In2Al intermetallic (I4/mcm) by r²SCAN → mean In Bader volume 26.0 Å3, mean Al Bader volume 18.1 Å3
GaIn3N2Sb2 (Pm), +2.4% [001] uniaxial strain, lateral dimensions fixed by HSE → calculated VBM–CBM gap 0.00 eV
calcium bismuth telluride (Ca3BiTe) (Cmce), temperature: 600 K by r2SCAN+rVV10 → median mean free path of heat-carrying phonons 14 nm, median group velocity vg of the heat carriers 2.1 km s⁻¹, median relaxation time of heat-carrying phonons 6.2 ps
Eu3Bi2 intermetallic (P-3m1) by GGA-PBEsol → heat of formation -0.85 eV/atom
Te2O3F2 (P-1) by r2SCAN+rVV10 → vibrational free energy F_vib at T = 50 K 58 meV per atom, vibrational free energy F_vib at T = 100 K 56 meV per atom, vibrational free energy F_vib at T = 200 K 44 meV per atom, vibrational free energy F_vib at T = 298 K 23 meV per atom, vibrational free energy F_vib at T = 600 K -77 meV per atom, vibrational free energy F_vib at T = 1000 K -266 meV per atom
calcium nickel platinum oxide (Ca2NiPtO6) (C2/m) by r2SCAN+U → 3d-projected electron count per Ni site in the occupied bands 8.1, centroid of the occupied Ni 3d PDOS (EF = 0) -3.06 eV, 5d-projected electron count per Pt site in the occupied bands 7.2, centroid of the occupied Pt 5d PDOS (EF = 0) -5.11 eV, 2p-projected electron count per O site in the occupied bands 5.1, centroid of the occupied O 2p PDOS (EF = 0) -2.78 eV
calcium silicide (Ca5Si7) (P-62m) by r²SCAN → unscreened Drude ħω_p 2.54 eV, minimum unscreened plasma energy over polarizations 1.21 eV, energy of the lowest plasmon mode 13.76 eV, solar absorptance of an opaque sample 57 %, visible transmittance T_vis at a film thickness of 10 nm 35 %, bandwidth of hyperbolic dispersion 0.00 eV
BaGeOF4 (Pbcm), germanium-site antimony by HSE → E(+/−) - E_VBM 4.05 eV, E_CBM - E(+/−) 2.22 eV
Sr8ON3 (P63mc) by r2SCAN+rVV10 → magnetisation μ0M 0.041 T, spin polarisation at the Fermi level 76 %
In (R-3m) by r²SCAN → product of resistivity and electron mean free path along the least favourable axis 9.52 ×10⁻¹⁶ Ω m²
chromium oxide (Cr5O12) (P2_13) by r2SCAN+U → calculated density 2.90 g/cm3, energy relative to competing phases 9 meV per atom
CoPdPt intermetallic (C2/m) by r²SCAN → principal EFG component Vzz at the Co site 4.97 ×10²¹ V/m², ηQ(Co) 0.32, modulus of the cobalt nuclear quadrupole coupling e²Qq/h 50.4 MHz, max. NQR freq. (Co) 10.7 MHz, principal EFG component Vzz at the Pd site 2.73 ×10²¹ V/m²
hexagonal La2O2S (P-3m1), electrons by HSE06 + SOC → maximum power factor per unit relaxation time (PF/τ) at room temperature 12 ×10¹⁰ W/(m K² s), maximum power factor per unit relaxation time (PF/τ) at 600 K 34 ×10¹⁰ W/(m K² s), maximum power factor per unit relaxation time (PF/τ) at 900 K 52 ×10¹⁰ W/(m K² s)
Ti4CoSn intermetallic (P4/mcc) by r²SCAN → mean combined spin moment of each Ti atom and the polarization it induces 0.51 Bohr magnetons
magnesium nickel arsenide (MgNi2As) (Cmcm) by r²SCAN → mean atomic volume 13.8 Å^3/atom
potassium scandium sulfide (KScS2) (P6_3/mmc) by MACE-MPA-0 (machine-learned potential) → lowest Γ-point phonon frequency excluding acoustic modes (imaginary reported as negative) 54.47 cm^-1
BaPt2Zn3 (P6/mmm) by r²SCAN → heat of formation -0.60 eV/atom
Ca2Si5N8 (P21) by an estimate of Ce³⁺'s light (r2SCAN+U ΔSCF and a learned potential's force constants, scaled to measurement) → estimated photon energy of 5d → 4f emission from trivalent cerium 2.54 eV
SrEu2Al2Ge4 (C2/m) by r²SCAN → mean Sr Bader volume 20.2 Å3, mean Eu Bader volume 20.8 Å3, mean Al Bader volume 10.5 Å3, mean Ge Bader volume 32.0 Å3
CoSnCl6 (R-3) by vdW-DF-cx → largest local spin magnetic moment μ_spin 2.432 Bohr magnetons
ThPo2 (P-3m1) by r2SCAN shifted to the HSE06 gap + SOC → ordinary index no at 589 nm (E ⊥ c) 3.25, refractive index along the c axis at 589 nm 3.11
strontium magnesium telluride (SrMgTe2) (R-3m) by LDA → lowest Γ-point phonon frequency excluding acoustic modes (imaginary reported as negative) 87.26 cm^-1
BaCa(CO3)2 (P21/m), N on O's site, site 4f at 0.35 0.54 0.11, in the growth that favours it most by r2SCAN with HSE06 band edges → formation energy E_f of the defect with charge +1 for a Fermi level at the top of the valence band 1.75 eV, formation energy E_f of the defect with charge 0 for a Fermi level at the top of the valence band 2.61 eV, formation energy E_f of the defect with charge -1 for a Fermi level at the top of the valence band 5.32 eV
strontium rhodium oxide (Sr3Rh2O7) (Ccce) by r²SCAN → product of resistivity and electron mean free path along the least favourable axis 638 ×10⁻¹⁶ Ω m², spin polarization of the current -100 %